Zn₈I₂O₁₅ in #162 | a learned potential, quasi-harmonic to first order, at constant pressure, on a structure that the potential relaxed and DFT didn't | constant-pressure heat capacity at 300 K from a machine-learning potential 492 J/(mol K)
MgPd₅As in #123 | PBEsol, quasi-harmonic to first order, at constant pressure, with the electrons' part, if any | Cp at 300 K (PBEsol) 170.1 J/(mol K)